Calculated properties

Within DFT-r2SCAN, Li₃In₂ (space group R-3m) (remark: metallic, and in good metals electrons carry most of the heat) is found to have an electronic thermal conductivity LσT at room temperature (Wiedemann–Franz) of 62 W m-1 K-1, a bulk/shear modulus ratio of 1.32, a P-wave velocity VP of 3.95 km/s, a transverse speed of sound of 2.42 km/s, a vm of 2.67 km/s, a Debye temperature (ΘD) of 298 K and an amorphous limit of the lattice thermal conductivity of 0.69 W m-1 K-1.
PrPtSb (space group P6₃mc) was studied in DFT-r2SCAN (remark: metallic, and in good metals electrons carry most of the heat), where its electronic thermal conductivity LσT at room temperature (Wiedemann–Franz) equals 13 W m-1 K-1, its bulk/shear modulus ratio equals 2.46, its P-wave velocity VP equals 3.81 km/s, its transverse speed of sound equals 1.95 km/s, its vm equals 2.19 km/s, its Debye temperature (ΘD) equals 223 K and its amorphous limit of the lattice thermal conductivity equals 0.50 W m-1 K-1.
Within DFT-r2SCAN, SrNi₂Ge (space group P6₃/mmc) (remark: metallic, and in good metals electrons carry most of the heat) is found to have an electronic thermal conductivity LσT at room temperature (Wiedemann–Franz) of 64 W m-1 K-1, a bulk/shear modulus ratio of 2.23, a P-wave velocity VP of 4.61 km/s, a transverse speed of sound of 2.44 km/s, a vm of 2.73 km/s, a Debye temperature (ΘD) of 304 K and an amorphous limit of the lattice thermal conductivity of 0.74 W m-1 K-1.
Within DFT-r2SCAN, BaRhGe₃ (space group I4mm) (remark: metallic, and in good metals electrons carry most of the heat) is found to have an electronic thermal conductivity LσT at room temperature (Wiedemann–Franz) of 26 W m-1 K-1, a bulk/shear modulus ratio of 2.01, a P-wave velocity VP of 4.45 km/s, a transverse speed of sound of 2.43 km/s, a vm of 2.71 km/s, a Debye temperature (ΘD) of 292 K and an amorphous limit of the lattice thermal conductivity of 0.68 W m-1 K-1.